[r²SCAN+rVV10] C21H16O2S (P1): 2p-projected electron count per C site in the occupied bands = 2.8, mean energy of the filled carbon 2p states measured from the valence band edge = -4.58 eV, 1s-projected electron count per H site in the occupied bands = 0.7, mean energy of the filled hydrogen 1s states measured from the valence band edge = -5.37 eV, 2p-projected electron count per O site in the occupied bands = 4.5, mean energy of the filled oxygen 2p states measured from the valence band edge = -4.08 eV
[r²SCAN+U+rVV10] manganese hexafluorozirconate(01-12) surface (R-3): VBM depth below vacuum = 7.62 eV